GdGaUO6 in #4 by DFT (r2SCAN) => net moment 0.00 μB per formula unit
K3UV2Se6 in #12 by r2SCAN+rVV10 => net moment 7.00 μB per formula unit
Co2AlGe in #225 by r2SCAN+SOC => net magnetic moment 1.32 μB per formula unit
CuNbS3 in P21/m by r2SCAN+rVV10 => net magnetic moment 0.00 μB/formula unit
NiC4N2H8O4 in C2/m by r2SCAN+rVV10 (remark: other calculations of this phase find no net moment) => magnetic moment 2.00 μB per formula unit
LaIrIn in #62 by DFT (r2SCAN) => magnetic moment 0.00 μB/formula unit
La4BiHO3Te in #25 by hybrid DFT (HSE06) => magnetic moment per formula unit 0.00 μB
BaPtTl in #129 by DFT (r2SCAN) => total spin moment per formula unit 0.00 μB
Ba3Al4O9 in #163 by DFT (r2SCAN) => total magnetic moment 0.00 μB/formula unit
Li2PuF6 in P-31m by DFT (r2SCAN) => magnetic moment 4.00 μB per formula unit
EuCuSF in P4/nmm by ωB97X => net magnetic moment per formula unit 7.0 μB
Cs2Zr(BO3)2 in #166 by DFT (r2SCAN) => total magnetic moment per formula unit 0.00 μB
AlReCl8 in #63 by r2SCAN+rVV10 => magnetic moment 2.0 μB per formula unit
Hf6BiTe in #123 by DFT (r2SCAN) (remark: the magnetic order is undecided) => net moment 0.35 μB per formula unit
FePt2Ni in #123 by DFT (r2SCAN) => net moment 5.11 μB per formula unit
Pd4Ag3 in #12 by DFT (r2SCAN) => net magnetic moment 0.00 μB/formula unit